Rh2O3(II)-type Fe₂O₃, -2.25% equibiaxial strain in (100); DFT (r2SCAN); longest distance from Fe to its first shell of neighbours: 2.255 Å; strain normal to the (100) plane: 2.806 %